compound & space group & system & method & remark & result & measured \\
\hline
Ru2Al3 & I4/mmm, #139 & uniaxial strain ∥ [100]: -2% & DFT-r2SCAN & - & lattice parameter c 14.35 Å; density 7.015 g/cc; mean NN distance 2.530 Å; min. Al–1NN distance 2.503 Å; longest Al–X distance (X = first-shell neighbor) 3.096 Å; mean transverse normal strain 0.574 % & - \\
Na3Tl3HgCl8 & R-3m, #166 & - & r2SCAN+rVV10 & - & volume 28 A^3/atom & - \\
TaTe2 & R3m & - & rVV10 & without LO-TO splitting & highest phonon wavenumber at q = 0 (without LO–TO splitting) 187 cm⁻¹ & - \\
SrLaZnIn & F-43m, #216 & - & r2SCAN+SOC & - & volume 30 A^3/atom & - \\
CsGeBiCl6 & P312 & on the lattice of CsGeBiBr6 & HISS & - & theoretical VBM–CBM gap 4.3 eV & - \\
BaCdCu2Hg & F222 & - & DFT-r2SCAN & - & volume 23 A^3/atom & - \\
tetradymite (Bi2Te2S) & R-3m, #166 & at a temperature of 600 K & r2SCAN+rVV10 & - & lattice thermal conductivity along the a axis 1.3 W/(m·K); lattice thermal conductivity κl in the b direction 1.3 W/(m·K) & - \\
cubic VN & - & - & revTPSS & - & E_f -1.1 eV/atom & formation enthalpy -218 kJ/mol (face centred cubic) \\
melt-quenched amorphous Sn0.61Si0.27In0.12O1.94 & - & - & DFT-r2SCAN & a learned potential made the glass & static relative permittivity 11.489 & - \\
LaCePr2N4 & P2/m & - & DFT-r2SCAN & - & total magnetic moment without the Pr 4f contribution 0.56 μB per formula unit; μ0M excluding Pr 4f moments 0.047 T; percentage spin polarisation at EF without the 4f moments of Pr 74 & - \\
B2 ScIr & Pm-3m & electrons & r2SCAN + spin-orbit coupling & The undoped crystal's own electrons and holes change the coefficient by 10 μV/K or more up to 10²¹ per cm³ at 300 K, up to 10²¹ at 600 K and up to 10²¹ at 900 K, and the second set's often at heavier doping and lower temperature too. Those values, of which some even have their sign reversed, hang on the overlap, and on giving electrons and holes the same relaxation time. HSE06 gives these bands no gap & peak relaxation-time-normalized power factor at 300 K 2.1 ×10¹⁰ W/(m K² s); peak relaxation-time-normalized power factor at 600 K 36 ×10¹⁰ W/(m K² s); peak relaxation-time-normalized power factor at 900 K 65 ×10¹⁰ W/(m K² s) & - \\
Cs3RbNa2As2 & P3m1 & - & r2SCAN+rVV10 & - & electron effective mass in the ab plane 0.17 m0; me* along c 0.25 m0 & - \\
ordered Co3Al2.5Ga1.5 & Pm, #6 & ordered, space group Pm, 42% unlike pairs & DFT-PBEsol & - & E_f -0.4 eV/atom & - \\
K2MgGeS4 & I-42m, #121 & - & DFT (LDA) & doubtful & hole effective mass (harmonic mean over directions) 1.424 m0 & - \\
Pd3InSnSe2 & R-3m, #166 & - & SG4 & - & theoretical VBM–CBM gap 0.0 eV & - \\
HfBe8Sn7As16 (100) surface & I-4, #82 & - & DFT-r2SCAN & - & surface energy per unit area 0.8 J/m² & - \\